With SG4, we obtain for tetragonal Lu₂SiGeS₂ in P4̄m2, no. 115 a volume of the conventional unit cell (6 atoms) of 111.5 Å³.

Calculations on tetragonal ScNbGe in P4/nmm, no. 129 with r2SCAN yield a volume of the conventional unit cell (6 atoms) of 114.2 Å³.